{"compound": "LaRhBi2", "space_group": "P4/nmm", "method": "r2SCAN+rVV10", "bulk modulus B0 [GPa]": 70}
{"compound": "tetragonal PbTiO3(100) covered by hexagonal MgTe(11-20)", "method": "r2SCAN+rVV10", "interface separation energy [J m-2]": 0.809, "closest atomic contact across the interface [Å]": 2.06, "interface dipole Δ [eV]": 1.83}
{"compound": "Ag3SiTe4", "space_group": "Pmn2_1", "method": "DFT-HSE06", "calculated bandgap energy [eV]": 0.00}
{"compound": "MgMnP", "space_group": "P4/nmm", "method": "PBEsol+SOC", "density of states within about 0.2 eV of the Fermi energy [states/eV per atom]": 0.394, "max. atomic spin moment ms [Bohr magnetons]": 2.049, "largest single-atom μ_orb (magnitude) [Bohr magnetons]": 0.014}
{"compound": "MgHgCdS3", "space_group": "Imm2", "method": "DFT-PBEsol", "remark": "doubtful", "direction-averaged optical dielectric constant": 6.467, "directionally averaged long-wavelength refractive index": 2.543}
{"compound": "C19H15ClN2O", "space_group": "P-1", "method": "r2SCAN+rVV10", "main component Vzz of the EFG tensor at O [×10²¹ V/m²]": 13.0, "O-site field-gradient asymmetry parameter": 0.38, "unsigned quadrupole coupling constant (QCC) of O [MHz]": 8.02, "max. NQR freq. (O) [MHz]": 2.34, "main component Vzz of the EFG tensor at Cl [×10²¹ V/m²]": 35.0, "Cl-site field-gradient asymmetry parameter": 0.07}
{"compound": "PbGaTaO5", "space_group": "C2/c", "method": "DFT-r2SCAN", "formation energy per atom [eV/atom]": -2.37}
{"compound": "Mn2Fe5Pt", "space_group": "P4mm", "method": "WC", "remark": "doubtful: it includes the strain energy of another functional's geometry", "formation energy per atom [eV/atom]": 0.01}
{"compound": "CsLiMoBr6", "space_group": "C2", "method": "r2SCAN+U+rVV10", "T_Curie [K]": 7.8, "mean-field ordering temperature [K]": 19, "paramagnetic Curie–Weiss temperature [K]": 19, "bandwidth of the spin-wave dispersion [meV]": 10}
{"compound": "SnTa2O6", "space_group": "C2/c", "system": "oxygen vacancy diffusion, ion charge: -2, path: the easiest", "method": "r2SCAN on a learned potential's paths", "activation energy for migration [eV]": 1.10}
{"compound": "(001)-oriented indium(III) antimonide-IV surface", "space_group": "Cmcm", "system": "top layer Sb, then In", "method": "r2SCAN+rVV10", "azimuthally averaged tensile surface stress [N/m]": 2.6}
{"compound": "half-Heusler yttrium palladium bismuthide", "system": "yttrium vacancy (V_{Y})", "method": "DFT-HSE06", "(0/-) defect level above the top of the valence band [eV]": 0.00, "(0/-) defect level below the bottom of the conduction band [eV]": 0.30, "(-/2-) defect level above the top of the valence band [eV]": 0.04, "(-/2-) defect level below the bottom of the conduction band [eV]": 0.27, "(2-/3-) defect level above the top of the valence band [eV]": 0.08, "(2-/3-) defect level below the bottom of the conduction band [eV]": 0.22}